Simulation summary

Zr5Si4 (P41212), at 600 K
functional: DFT (r2SCAN)
wavenumber below which modes carry 50% of the heat in a polycrystal with 100 nm grains: 72 cm-1
wavenumber below which modes carry 90% of the heat in a polycrystal with 100 nm grains: 113 cm-1

FeTiSbO6 (P42nm), at 300 K
functional: r2SCAN+U
wavenumber below which modes carry 50% of the heat in a polycrystal with 100 nm grains: 111 cm-1
wavenumber below which modes carry 90% of the heat in a polycrystal with 100 nm grains: 283 cm-1

LiBO2 (I-42d), at 300 K
functional: DFT (r2SCAN)
wavenumber below which modes carry 50% of the heat in a polycrystal with 100 nm grains: 192 cm-1
wavenumber below which modes carry 90% of the heat in a polycrystal with 100 nm grains: 426 cm-1

Ti2Pd2InSb (I-42d), at 300 K
functional: DFT (r2SCAN)
wavenumber below which modes carry 50% of the heat in a polycrystal with 100 nm grains: 66 cm-1
wavenumber below which modes carry 90% of the heat in a polycrystal with 100 nm grains: 121 cm-1

K2Zn3(SeO3)4 (C2/c), at 300 K
functional: DFT (r2SCAN)
wavenumber below which modes carry 50% of the heat in a polycrystal with 100 nm grains: 32 cm-1
wavenumber below which modes carry 90% of the heat in a polycrystal with 100 nm grains: 108 cm-1

BaCr2S4 (Pmmn), at 600 K
functional: DFT (r2SCAN)
wavenumber below which modes carry 50% of the heat in a polycrystal with 100 nm grains: 105 cm-1
wavenumber below which modes carry 90% of the heat in a polycrystal with 100 nm grains: 202 cm-1

Ba3BiN (P63/mmc), at 300 K
functional: r2SCAN+rVV10
wavenumber below which modes carry 50% of the heat in a polycrystal with 100 nm grains: 47 cm-1
wavenumber below which modes carry 90% of the heat in a polycrystal with 100 nm grains: 253 cm-1

Mn2FeSbO6 (P21/c), at 600 K
functional: r2SCAN+U
wavenumber below which modes carry 50% of the heat in a polycrystal with 100 nm grains: 77 cm-1
wavenumber below which modes carry 90% of the heat in a polycrystal with 100 nm grains: 309 cm-1

CsZr2(AsO4)3 (R-3c), at 300 K
functional: DFT (r2SCAN)
wavenumber below which modes carry 50% of the heat in a polycrystal with 100 nm grains: 81 cm-1

Ca4Ti3O10 (Pbca), at 300 K
functional: DFT (r2SCAN)
wavenumber below which modes carry 50% of the heat in a polycrystal with 100 nm grains: 103 cm-1
wavenumber below which modes carry 90% of the heat in a polycrystal with 100 nm grains: 372 cm-1

Cu2SnSeS2 (Cmc21), at 300 K
functional: DFT (r2SCAN)
wavenumber below which modes carry 50% of the heat in a polycrystal with 100 nm grains: 44 cm-1
wavenumber below which modes carry 90% of the heat in a polycrystal with 100 nm grains: 76 cm-1

rhombohedral BS, at 300 K
functional: r2SCAN+rVV10
wavenumber below which modes carry 50% of the heat in a polycrystal with 100 nm grains: 207 cm-1
wavenumber below which modes carry 90% of the heat in a polycrystal with 100 nm grains: 333 cm-1